Computed values

## triclinic PbF3 (P1)
DFT-r2SCAN results
density: 7.42 g/cm³
cohesive energy: 3.65 eV/atom

## monoclinic platinum disulfide (P21/c)
r2SCAN+D4 results
density: 7.27 g/cm³
energy above competing phases: 53 meV/atom
measured: PtS2 (P-3m1): density 7.85 g/cm³ (300 K)

## orthorhombic ordered Zr2.5Ti0.5O (Pmm2)
DFT-PBEsol results
density: 6.73 g/cm³
states at Fermi level: 0.51 per eV per atom

## orthorhombic Sc7Os2Te2 (Imm2)
DFT-r2SCAN results
density: 6.50 g/cm³
energy above competing phases: 10 meV/atom
cohesive energy: 5.18 eV/atom
states at Fermi level: 0.48 per eV per atom

## triclinic ZnMo3S4 (P1)
DFT-r2SCAN results
density: 5.62 g/cm³
energy above competing phases: 12 meV/atom
cohesive energy: 4.56 eV/atom

## monoclinic lithium perchlorate (P21/m)
r2SCAN+rVV10 results
density: 2.50 g/cm³
energy above competing phases: 64 meV/atom
cohesive energy: 3.07 eV/atom
measured: LiClO4 (orthorhombic, Pnma): density 2.428 g/cm³

## LaNiAsO (P4/nmm)
DFT-r2SCAN results
density: 6.87 g/cm³
energy above competing phases: -70 meV/atom
cohesive energy: 5.62 eV/atom
states at Fermi level: 0.37 per eV per atom

## hexagonal PbZrS2 (P63/mmc), without spin polarization
DFT-r2SCAN results
density: 6.35 g/cm³
cohesive energy: 4.87 eV/atom
states at Fermi level: 0.54 per eV per atom

## LaMnGa (P4/nmm)
DFT-r2SCAN results
density: 6.17 g/cm³
cohesive energy: 3.80 eV/atom
states at Fermi level: 0.417 per eV per atom

## rhombohedral Li3Ga2 (R-3m)
DFT-r2SCAN results
density: 3.57 g/cm³
energy above competing phases: -5 meV/atom
cohesive energy: 2.44 eV/atom
states at Fermi level: 0.18 per eV per atom

## orthorhombic TlBaI3 (Cmcm)
r2SCAN+rVV10 results
density: 5.24 g/cm³
energy above competing phases: 63 meV/atom
cohesive energy: 3.27 eV/atom

## Ba2NI (R-3m)
r2SCAN+rVV10 results
density: 5.52 g/cm³
cohesive energy: 3.99 eV/atom

## monoclinic UPtAs (Cc)
DFT-r2SCAN results
density: 13.17 g/cm³
energy above competing phases: 38 meV/atom
cohesive energy: 5.65 eV/atom
states at Fermi level: 0.72 per eV per atom

## trigonal tripotassium sodium disulfate (P-3m1)
DFT-PBE results
density: 2.55 g/cm³
energy above competing phases: -1 meV/atom
cohesive energy: 4.33 eV/atom
measured: density 2.702 g/cm³ (aphthitalite, X-ray)

## KInCl2 (Fm-3m)
r2SCAN+rVV10 results
density: 3.50 g/cm³
cohesive energy: 3.14 eV/atom

## tetragonal ScBeP (I41md)
DFT-r2SCAN results
density: 3.42 g/cm³
energy above competing phases: 71 meV/atom
cohesive energy: 4.79 eV/atom
states at Fermi level: 0.04 per eV per atom

## PtSbSe (P213)
DFT-r2SCAN results
density: 10.08 g/cm³
energy above competing phases: 22 meV/atom
cohesive energy: 4.06 eV/atom
states at Fermi level: 0.44 per eV per atom

## monoclinic Cs5AuTe2 (C2/c)
DFT-PBE results
density: 3.57 g/cm³
energy above competing phases: 55 meV/atom
cohesive energy: 2.24 eV/atom

## cubic HfAu2Zn (Fm-3m)
DFT-PBEsol results
density: 15.51 g/cm³
mean distance to the nearest neighbour: 2.809 Å
lattice constant a: 6.488 Å
mean distance from the Zn site to its 8 nearest neighbours: 2.809 Å

## cubic Eu2FeH6 (Fm-3m)
DFT-r2SCAN results
density: 6.34 g/cm³
energy above competing phases: -118 meV/atom
cohesive energy: 3.14 eV/atom

## MgP4 (C2/c)
r2SCAN+rVV10 results
density: 2.53 g/cm³
cohesive energy: 3.53 eV/atom
measured: MgP4 (CdP4 type, P21/c): density 2.56 g/cm³ (powder, directly measured density)

## cubic boron nitride (F-43m), +1.5% biaxial strain parallel to (001)
DFT-PBEsol results
density: 3.432 g/cm³
mean distance to the nearest neighbour: 1.574 Å
shortest distance from B to its first shell of neighbours: 1.574 Å
longest distance from B to its first shell of neighbours: 1.574 Å
strain normal to the (001) plane: -0.695 %
measured: unstrained BN (cubic (β), F-43m): density 3480 kg/m³

## B8 manganese(II) oxide
r2SCAN+U results
density: 5.34 g/cm³
measured: MnO (Fm-3m): density 5.45 g/cm³ (298 K)